DFT results

Formula, Space group, Method, Result
Cu3AsTe4, Pmn2_1, r2SCAN+rVV10, states at the Fermi level per eV per atom of its element (Cu 3d) 0.21; states at the Fermi level per eV per atom of its element (As 4s) 0.21; states at the Fermi level per eV per atom of its element (As 4p) 0.085; states at the Fermi level per eV per atom of its element (Te 5s) 0.011; states at the Fermi level per eV per atom of its element (Te 5p) 0.51
BaPt5Sn3, Cmcm, r2SCAN, states at the Fermi level per eV per atom of its element (Ba 5d) 0.34; states at the Fermi level per eV per atom of its element (Pt 5d) 0.26; states at the Fermi level per eV per atom of its element (Sn 5s) 0.066; states at the Fermi level per eV per atom of its element (Sn 5p) 0.37
HoIrGe2, Immm, r2SCAN, states at the Fermi level per eV per atom of its element (Ho 5d) 0.37; states at the Fermi level per eV per atom of its element (Ir 5d) 0.29; states at the Fermi level per eV per atom of its element (Ge 4s) 0.021; states at the Fermi level per eV per atom of its element (Ge 4p) 0.18
Ta3W, P4/mmm, r2SCAN, states at the Fermi level per eV per atom of its element (Ta 5d) 0.90; states at the Fermi level per eV per atom of its element (W 5d) 0.70
HfZrCu4Al2, P-6m2, r2SCAN, states at the Fermi level per eV per atom of its element (Hf 5d) 0.65; states at the Fermi level per eV per atom of its element (Zr 4d) 0.73; states at the Fermi level per eV per atom of its element (Cu 3d) 0.092; states at the Fermi level per eV per atom of its element (Al 3p) 0.31
InTe3, Cmcm, r2SCAN+rVV10, states at the Fermi level per eV per atom of its element (In 5s) 0.11; states at the Fermi level per eV per atom of its element (In 5p) 0.080; states at the Fermi level per eV per atom of its element (Te 5s) 0.021; states at the Fermi level per eV per atom of its element (Te 5p) 0.36
Ca2La3Ge3, P63/mcm, r2SCAN, states at the Fermi level per eV per atom of its element (Ca 3d) 0.050; states at the Fermi level per eV per atom of its element (La 5d) 0.14; states at the Fermi level per eV per atom of its element (La 4f) 0.018; states at the Fermi level per eV per atom of its element (Ge 4s) 0.001; states at the Fermi level per eV per atom of its element (Ge 4p) 0.079
FeNi15Ge4, P4/mmm, r2SCAN, states at the Fermi level per eV per atom of its element (Fe 3d) 0.091; states at the Fermi level per eV per atom of its element (Ni 3d) 0.56; states at the Fermi level per eV per atom of its element (Ge 4s) 0.010; states at the Fermi level per eV per atom of its element (Ge 4p) 0.086
CaNi2Cu, R-3m, r2SCAN, states at the Fermi level per eV per atom of its element (Ca 3d) 0.16; states at the Fermi level per eV per atom of its element (Ni 3d) 0.82; states at the Fermi level per eV per atom of its element (Cu 3d) 0.12
MgZrRhPd, F-43m, r2SCAN, states at the Fermi level per eV per atom of its element (Zr 4d) 0.77; states at the Fermi level per eV per atom of its element (Rh 4d) 0.45; states at the Fermi level per eV per atom of its element (Pd 4d) 0.28
La2CuIn2, C2/m, r2SCAN, states at the Fermi level per eV per atom of its element (La 5d) 1.01; states at the Fermi level per eV per atom of its element (La 4f) 0.11; states at the Fermi level per eV per atom of its element (Cu 3d) 0.13; states at the Fermi level per eV per atom of its element (In 5s) 0.023; states at the Fermi level per eV per atom of its element (In 5p) 0.81
La8MgCu2, C2/m, r2SCAN, states at the Fermi level per eV per atom of its element (La 5d) 0.98; states at the Fermi level per eV per atom of its element (La 4f) 0.11; states at the Fermi level per eV per atom of its element (Cu 3d) 0.10